Simulation summary

[HSE06] BaEuZn₄Si₃Ge (Amm2), 1 + 1 superlattice: spin polarisation of the electronic states near the Fermi level = 9.84 %, maximum site-projected spin moment = 6.979 μ_B
[PBEsol] KReF6 (Fm-3m), +1% uniaxial strain along [110]: spin polarisation of the electronic states near the Fermi level = 100 %, maximum site-projected spin moment = 1.523 μ_B, E_strained − E_unstrained = -0.008 meV atom⁻¹, uniaxial stress σ (positive in tension) = 0.040 GPa